Simulation summary

Compound  Symmetry  Case  Functional  Remark  Calculated band gap [eV]
V4W  No. 87  -  HSE06  -  0.00
C21H17AsO  No. 4  -  r²SCAN+rVV10  -  2.59
defect zincblende P4Si3  -  -  r²SCAN+D3(BJ)  -  0.57
CsF8GaSn2  No. 2  -  HSE06  -  4.02
CdMg2O3  No. 9  (010) surface, 15.1 Å film  HISS  -  3.92
C10H7N3  No. 2  -  HSE06+D3(BJ)  -  3.11
BaOSeZn  No. 63  -  GW (G0W0 from r²SCAN)  -  3.54
CdS2SeZn2  No. 21  -  PBEsol  -  0.81
AsBi3La4  No. 65  -  r²SCAN+rVV10  -  0.00
K3ScSe6Tm2  No. 12  -  HSE06  4f levels left out  2.57
Yb(O2)F2  C2/m  -  HSE06  -  2.37
GeInO3  No. 12  -  HSE06  -  4.05
IrGeAs  P21/c  -  HSE06  -  0.26
CuLiMgS4Si  No. 82  -  HSE06  -  3.71
La2Rh7P4  Pmn21  -  r2SCAN  -  0.00
C2N2O2Sn  No. 2  -  HLE16  -  4.22